compound  space group  case  method  remark  result  experiment
MgFeRhPt  F-43m  -  r2SCAN  -  ε2^inter(3 eV) 19; ε2^inter(5 eV) 7.0  -
NpBr3  P63/m  -  r2SCAN+rVV10  -  E_above_hull 0.0 meV atom⁻¹; E_coh 4.29 eV atom⁻¹; density 6.65 g/cm^3; E_form (SOC) -1.886 eV atom⁻¹  density = 6.62 g/cm³ (α, hexagonal), formation enthalpy = -725 kJ/mol, or -1.88 eV/atom (hexagonal, 298 K)
Ag2As2O7Sr  #1  -  r2SCAN  -  computed lowest direct bandgap 1.94 eV  -
Ir7NiTa4  #12  -1% (001) biaxial strain  PBEsol  without LO-TO splitting  highest Γ-point phonon frequency 216 cm-1  -
Na4O4Pt  #12  -  r2SCAN  -  cohesion energy calculated with SO coupling 3.64 eV atom⁻¹  -
FeCoRhIr  Pmmm  -  r2SCAN  -  shear modulus of elasticity 99.6 GPa; tensile modulus 262 GPa; Poisson's ratio 0.31; density 13.1 g/cm^3; bulk modulus −V(∂P/∂V) 231 GPa; universal anisotropy factor AU 2.3  -
Al8GaZn2  #12  -  r2SCAN  -  enthalpy of formation 0.04 eV atom⁻¹  -
CeK3O6Sb2  #164  -  r2SCAN+U  -  ab-plane effective electron mass 0.85 mₑ; electron effective mass along the c axis 2.2 mₑ  -
Cs2HKO8Se2  #12  -  PBEsol  doubtful  orientationally averaged effective hole mass (harmonic average) 5.155 mₑ  -
Mg4BeCdTe6  Cm  -  r2SCAN  -  average electronic part of the relative permittivity 5.612; zero-frequency electronic refractive index (directional average) 2.369  -
BrFGe  #11  -  r2SCAN+rVV10  -  magnitude of the Br quadrupole coupling constant 220 MHz; highest zero-field quadrupole resonance frequency of the Br nuclei 110 MHz; EFG Vzz (F) 15.9 ×10²¹ V/m²; asymmetry parameter η of the F EFG tensor 0.02  -
AlIrNiZr  #216  -  PBEsol+DMFT  -  highest long-lived on-site d-electron moment in the paramagnetic (PM) phase 0.139 μ_B; highest instantaneous on-site magnetic moment of the d electrons 1.018 μ_B; mass enhancement m*/m 1.229  -